Computed values

r2SCAN+rVV10 predicts that Li6I5Br (space group C2/m) has a nearest neighbours (Li–Br) of 2.82 Å and a nearest neighbours (Li–I) of 2.92 Å.

r2SCAN meta-GGA gives TiTaSnC (titanium tantalum tin carbide) (space group P-6m2) a nearest neighbours (Ti–C) of 2.14 Å, a nearest neighbours (Ta–C) of 2.20 Å, a nearest neighbours (Ti–Sn) of 2.95 Å and a nearest neighbours (Ta–Sn) of 2.96 Å.

r2SCAN meta-GGA gives intermetallic La2Ag3ZnSn4 (space group P-4m2) a nearest neighbours (Ag–Sn) of 2.65 Å, a nearest neighbours (Zn–Sn) of 2.76 Å and a nearest neighbours (La–Sn) of 3.46 Å.

r2SCAN meta-GGA gives ε′-FeH a nearest neighbours (Fe–H) of 1.88 Å.